DFT results

Mo2SeTe3 (Cm), sheet, 3 layers by r2SCAN+rVV10 => cleavage energy 0.39 J/m²
CsB3O5 (P212121), (011) surface by r2SCAN meta-GGA => surface ionization energy 4.76 eV
Au4PdZr (C2/m) by r2SCAN meta-GGA => states at the Fermi level 0.30 per eV per atom
InAgZr4 (Cmmm) by r2SCAN meta-GGA => colour CIELAB (L*) 79, colour CIELAB (a*) 1, colour CIELAB (b*) -2, colour CIELAB (C*) 3
Al3RhNb2 (P6_3/mmc), (10-11) surface, outermost layer half a plane of Rh, subsurface 2 Al by r2SCAN meta-GGA => outer atoms move out from slab middle (Rh) -0.37 Å
Cs2CdFe(CN)6 (Fm-3m) by r2SCAN meta-GGA => field gradient's asymmetry (N) 0.00, quadrupole coupling size (N) 2.74 MHz, highest NQR line (N) 2.05 MHz
AlCu5Y6 (Cmmm) by r2SCAN meta-GGA (remark: metallic, and in good metals electrons carry most of the heat) => bulk over shear modulus 2.15, longitudinal sound speed 4.52 km/s, transverse sound speed 2.42 km/s, mean sound speed 2.70 km/s, Debye temperature 290 K, minimum lattice thermal conductivity 0.68 W/(m K)
CuNiO2 (C2/m), -0.5% biaxial strain in the (001) plane by HSE06 hybrid DFT (remark: doubtful) => largest spin moment on one atom 1.659 μB
Sc5RhGa4 (P4/mmm) by r2SCAN meta-GGA => reflectance (450 nm) 52 %, reflectance (550 nm) 56 %, reflectance (633 nm) 58 %, reflectance (650 nm) 59 %
PdBaTe (P-6m2) by r2SCAN+rVV10 => electron density of states mass 0.93 m_e, effective density of conduction states at 300 K 2.3e+19 per cm³, distance to the next conduction band 0.19 eV, hole mass 0.21 m_e, hole density of states mass 0.42 m_e, effective density of valence states at 300 K 6.8e+18 per cm³
Ga4AuIr3La2 (P-4m2) by r2SCAN meta-GGA => formation energy -0.75 eV per atom
Mn3Rb2Te4 (Ibam) by HSE06 hybrid DFT => calculated least direct gap 2.82 eV
TiO2(110) [P4_2/mnm]/YBO3(100) interface by r2SCAN+rVV10 with HSE06 band edges => valence offset (film less substrate) 0.25 eV, conduction offset (film less substrate) -3.49 eV
K3Cs2O (Immm) by DFT (PBEsol) => volume 58.4 Å³ per atom
Cd2PCl (I-42d), (101) surface by r2SCAN meta-GGA (remark: perhaps lowered by a distortion) => surface energy 0.40 J/m²
GaZr4C3 (P6_3/mmc) by r2SCAN meta-GGA => plasma frequency 3.12 eV, rms Fermi velocity 5.67 ×10⁵ m/s, resistivity times mean free path 29.1 ×10⁻¹⁶ Ω m², lowest plasma frequency 1.17 eV, highest plasma frequency 3.73 eV, resistivity times mean free path along best axis 20.5 ×10⁻¹⁶ Ω m²
Pd4TaMg (C2/m) by r2SCAN meta-GGA => nearest neighbours (Ta–Pd) 2.75 Å, nearest neighbours (Mg–Pd) 2.76 Å, nearest neighbours (Pd–Pd) 2.76 Å
MoHf2 (Cmcm), +1% uniaxial strain along [010] by r2SCAN meta-GGA => density of states within about 0.2 eV of the Fermi level 1.074 states/eV per atom
ZnCuIrBa (R3m) by MACE-MPA-0 (machine-learned potential) => elastic constant C44 12.69 GPa, Poisson's ratio (Hill average) 0.320, longitudinal speed of sound in a polycrystal 3.444 km/s, transverse speed of sound in a polycrystal 1.772 km/s, elastic Debye temperature 206.9 K
NbTaNa2O6 (R3) by r2SCAN meta-GGA => density 5.807 g/cm³, mean distance to the nearest neighbour 2.005 Å, lattice constant a 5.485 Å, lattice constant c 13.69 Å, mean distance from the Na site to its 6 nearest neighbours 2.473 Å
Hg2MgF6 (P-31m) by r2SCAN meta-GGA => calculated band gap 2.12 eV
amorphous Ga46Sn44Zn10 oxide by r2SCAN+rVV10 (remark: a learned potential made the glass; this method failed its lab check; its conductivities tend to be low) => Allen-Feldman thermal conductivity (100 K) 0.461 W/(m K), Allen-Feldman thermal conductivity (150 K) 0.625 W/(m K), Allen-Feldman thermal conductivity (200 K) 0.739 W/(m K), Allen-Feldman thermal conductivity (250 K) 0.818 W/(m K), Allen-Feldman thermal conductivity (400 K) 0.943 W/(m K), Allen-Feldman thermal conductivity (500 K) 0.981 W/(m K)
CuInSe2(103)/AgGaSe2(103) interface, fit 2 by r2SCAN+rVV10 with HSE06 band edges (remark: not checked against measurements) => valence offset (film less substrate) 0.30 eV, conduction offset (film less substrate) -0.35 eV
WV3 (P4/mmm) by r2SCAN meta-GGA => wavelength (dip in reflectance) 420 nm, reflectance (dip in reflectance) 50 %
Mo2LaSiGeC (P4mm) by r2SCAN meta-GGA => density 7.359 g/cm³, mean distance to the nearest neighbour 2.346 Å, lattice constant a 4.243 Å, lattice constant c 5.560 Å, mean distance from the Mo site to its 2 nearest neighbours 2.124 Å
LiSc2TaO6 (R3), +2.25% biaxial strain in the (0001) plane by optPBE-vdW => calculated smallest direct gap 4.049 eV
Ir2LaSi (I4_1/amd) by r2SCAN meta-GGA => mean Bader charge (La) 1.64 e, mean Bader charge (Ir) -1.39 e, mean Bader charge (Si) 1.15 e
Ni4CaO8 (R-3m), +1.5% biaxial strain in the (0001) plane by SevenNet-l3i5 (machine-learned potential) => lowest optical phonon at the zone centre (negative if imaginary) 119.4 cm⁻¹
C7H7ClO4 (P-1) by r2SCAN+rVV10 shifted to the HSE06 gap => refractive index at 589 nm (at 26° from a) 1.50, refractive index at 589 nm (at 14° from b) 1.91, refractive index at 589 nm (at 18° from c) 2.00
Sc6NiS4 (Cmcm) by r2SCAN meta-GGA => colour CIELAB (L*) 72, colour CIELAB (a*) 4, colour CIELAB (b*) 10, colour CIELAB (C*) 11
NiCd4O5 (C2/m) by r2SCAN+U => formation energy -1.26 eV per atom
Ca2GdTaO6 (Pc) by r2SCAN meta-GGA => field gradient Vzz (Gd) -18.5 ×10²¹ V/m², field gradient's asymmetry (Gd) 0.96, quadrupole coupling size (Gd) 568 MHz, highest NQR line (Gd) 324 MHz, field gradient Vzz (Ta) -9.04 ×10²¹ V/m², field gradient's asymmetry (Ta) 0.68